DFT results

Formula & Space group & Case & Theory & Remark & Result \\
\hline
GaS2 & P-1 & electrons & HSE06 + SOC & - & maximum S²σ/τ at room temperature for abs(S) ≥ 100 μV/K 13 ×10¹⁰ W/(m K² s) \\
monoclinic Ba$_3$Ag$_2$S$_4$ & C2/m & holes & r²SCAN + SOC & - & maximum S²σ/τ at room temperature 8.5 ×10¹⁰ W/(m K² s); maximum S²σ/τ at 600 K 21 ×10¹⁰ W/(m K² s); maximum S²σ/τ at 900 K 32 ×10¹⁰ W/(m K² s) \\
pyrochlore Bi2Sn2O7 & Fd-3m & electrons & r²SCAN + SOC & - & maximum S²σ/τ at room temperature 6.7 ×10¹⁰ W/(m K² s); maximum S²σ/τ at 600 K 15 ×10¹⁰ W/(m K² s); maximum S²σ/τ at 900 K 23 ×10¹⁰ W/(m K² s) \\
rhombohedral NaTbS$_2$ & R$\bar{3}$m & CB electrons & r²SCAN + SOC & - & maximum S²σ/τ at room temperature 12 ×10¹⁰ W/(m K² s); maximum S²σ/τ at 600 K 34 ×10¹⁰ W/(m K² s); maximum S²σ/τ at 900 K 62 ×10¹⁰ W/(m K² s) \\
triclinic Bi$_2$B$_8$O$_{15}$ & P$\bar{1}$ & CB electrons & r²SCAN + SOC & The electrons are so heavy that they may hop rather than move in bands, which the calculation assumes & maximum S²σ/τ at room temperature 1.8 ×10¹⁰ W/(m K² s); maximum S²σ/τ at 600 K 2.7 ×10¹⁰ W/(m K² s); maximum S²σ/τ at 900 K 3.2 ×10¹⁰ W/(m K² s) \\
B3 BeS & - & holes & r²SCAN + SOC & - & maximum S²σ/τ at room temperature for abs(S) ≥ 100 μV/K 18 ×10¹⁰ W/(m K² s) \\
hexagonal DyCuSn & P6$_3$/mmc & CB electrons & r²SCAN + SOC & The undoped crystal's own electrons and holes change the coefficient by 10 μV/K or more up to 10²¹ per cm³ at 300 K, up to 10²¹ at 600 K and up to 10²¹ at 900 K, and the second set's often at heavier doping and lower temperature too. Those values hang on the overlap, and on giving electrons and holes the same relaxation time. r2SCAN can close a real gap. In the DFT code and without spin-orbit coupling, HSE06 gives these bands no gap & maximum S²σ/τ at room temperature 0.21 ×10¹⁰ W/(m K² s); maximum S²σ/τ at 600 K 1.2 ×10¹⁰ W/(m K² s); maximum S²σ/τ at 900 K 3.8 ×10¹⁰ W/(m K² s) \\
hexagonal LaTiGe$_3$ & P6$_3$/mmc & CB electrons & HSE06 + SOC & - & maximum S²σ/τ at room temperature 2.3 ×10¹⁰ W/(m K² s); maximum S²σ/τ at 600 K 5.2 ×10¹⁰ W/(m K² s); maximum S²σ/τ at 900 K 7.5 ×10¹⁰ W/(m K² s) \\